{"compound": "TaTi2Mg", "space_group": "P4/mmm", "method": "r2SCAN", "mean Mg Bader volume [Å3]": 9.9, "mean Ti Bader volume [Å3]": 17.0, "mean Ta Bader volume [Å3]": 28.9}